Calculated properties

| crystal | symmetry | method | magnetic moment per formula unit [μB] |
|---|---|---|---|
| Sc2In2N | R-3m | r2SCAN | 0.00 |